the YNi/α-Ga2O3(11-20) contact was studied in r2SCAN, where its γ_int equals -4.21 J/m2.